Computed values

crystal; space group; system; functional; remark; computed band gap [eV]
LaAu₂Al₅; Immm; -; r2SCAN meta-GGA; -; 0.00
Cu₂InAlTe₄; I4̄; -; HSE06 hybrid DFT; -; 1.55
C₂H₈AsNO₆; P2₁/c; -; HSE06 hybrid DFT; -; 6.31
ordered Na₀.₂₅Li₀.₇₅Br; Pm3̄m; -; HSE06@PBE; -; 5.89
MgMn₄S₃Se₂; R3m; constrained to the MgCd₄S₃Se₂ lattice; r2SCAN meta-GGA; -; 0.96
AlIn₃N₂PAs; P1; -; M08-SO; -; 2.81
Cs₂PaNp₃O₁₂; P1̄; -; r2SCAN meta-GGA; -; 1.11
Ga₃As₂Sb; Pmn2₁; constrained to the Al₃As₂Sb lattice; DFT (PBEsol); -; 0.00
Ge7Si; P-4m2; -; DFT-LDA; doubtful: the gap is so narrow that the bands may be crossed or inverted; 0.09
CsEuFeO3; Cmcm; -; HSE06 hybrid DFT; -; 0.00
AlCrTiO₆; P4₂nm; -; HSE06 hybrid DFT; -; 0.95
TiMo₃(010) slab; P2₁/m; 4.4-Å-thick slab; vdW-DF2; -; 0.00
MgAgCu₂; P4/mmm; constrained to the MgRhCu₂ lattice; HSE06 hybrid DFT; -; 0.00
Al₂STe₂; Imm2; constrained to the Ga₂STe₂ lattice; WC; -; 2.36
Sc₅BTe₄; I4/m; -; r2SCAN meta-GGA; -; 0.00
ScPt₂Ge; Cmcm; -; DFT-LDA; -; 0.00